Calculated properties

[HSE] amorphous O-Ta (28.6 at.% Ta, balance O), Y at the Ta position (Y(Ta)), averaged over sites (remark: this method missed its lab check; a learned potential made the glass; only 1 of 6 sites gave a value): vertical level above valence band (charge -2 to -1) = 0.20 eV, vertical level below conduction band (charge -2 to -1) = 4.69 eV
[HSE] amorphous O-In (40 at.% In, balance O), Pd at the In position (Pd(In)), averaged over sites (remark: this method missed its lab check; a learned potential made the glass; often inside a band): vertical level above valence band (charge 0 to -1) = 2.93 eV, vertical level below conduction band (charge 0 to -1) = -0.78 eV
[HSE] amorphous O-Si (33.3 at.% Si, balance O), Mn at the Si position (Mn(Si)), averaged over sites (remark: this method missed its lab check; a learned potential made the glass; HSE06 spreads holes too much in silica; often inside a band): vertical level above valence band (charge 0 to +1) = -0.05 eV, vertical level below conduction band (charge 0 to +1) = 7.54 eV, vertical level above valence band (charge -1 to -2) = 7.86 eV, vertical level below conduction band (charge -1 to -2) = -0.36 eV
[HSE] amorphous O-Hf (33.3 at.% Hf, balance O), Re at the Hf position (Re(Hf)), averaged over sites (remark: this method missed its lab check; a learned potential made the glass): vertical level above valence band (charge +3 to +2) = 2.33 eV, vertical level below conduction band (charge +3 to +2) = 3.29 eV, vertical level above valence band (charge +2 to +3) = 0.34 eV, vertical level below conduction band (charge +2 to +3) = 5.27 eV, vertical level above valence band (charge +2 to +1) = 2.96 eV, vertical level below conduction band (charge +2 to +1) = 2.66 eV
[HSE] amorphous O-La-Hf (18.2 at.% La and 18.2 at.% Hf, balance O), Si at the Hf position (Si(Hf)), averaged over sites (remark: this method missed its lab check; a learned potential made the glass): vertical level above valence band (charge -2 to -1) = 1.73 eV, vertical level below conduction band (charge -2 to -1) = 3.60 eV
[HSE] amorphous O-Hf-Si (16.7 at.% Hf and 16.7 at.% Si, balance O), Sb at the Si position (Sb(Si)), averaged over sites (remark: this method missed its lab check; a learned potential made the glass): vertical level above valence band (charge -1 to 0) = 0.75 eV, vertical level below conduction band (charge -1 to 0) = 5.19 eV
[HSE] amorphous O-Zr-Al (18.2 at.% Zr and 18.2 at.% Al, balance O), interstitial Co (Co(i)), averaged over sites (remark: this method missed its lab check; a learned potential made the glass): vertical level above valence band (charge +3 to +2) = 2.86 eV, vertical level below conduction band (charge +3 to +2) = 2.41 eV, vertical level above valence band (charge +2 to +1) = 4.56 eV, vertical level below conduction band (charge +2 to +1) = 0.71 eV
[HSE] amorphous O-Sc (40 at.% Sc, balance O), N at the O position (N(O)), averaged over sites (remark: this method missed its lab check; a learned potential made the glass): vertical level above valence band (charge 0 to +1) = 0.16 eV, vertical level below conduction band (charge 0 to +1) = 5.32 eV, vertical level above valence band (charge 0 to -1) = 3.21 eV, vertical level below conduction band (charge 0 to -1) = 2.28 eV, vertical level above valence band (charge -1 to 0) = 0.75 eV, vertical level below conduction band (charge -1 to 0) = 4.74 eV